Formula, Functional, Remark, Result
Pa-3 PtAs2(110) on Fm-3m Mg2Sn(110), r2SCAN+rVV10 with HSE06 band edges, -, band offset CBM(PtAs₂) − CBM(Mg₂Sn) 0.158 eV
AlAs(110)/GaP(110) heterojunction, HSE06, this method missed its lab check, band offset CBM(AlAs) − CBM(GaP) -0.15 eV
KLaO₂(0001)/Sb₂TeSe₂(0001) heterojunction, r2SCAN+rVV10 with HSE06 band edges, -, band offset CBM(KLaO₂) − CBM(Sb₂TeSe₂) 4.93 eV
ZnO(101̄0)/rhombohedral Al₂O₃(011̄2) heterojunction, r2SCAN+rVV10, this method missed its lab check, band offset CBM(ZnO) − CBM(Al₂O₃) -4.50 eV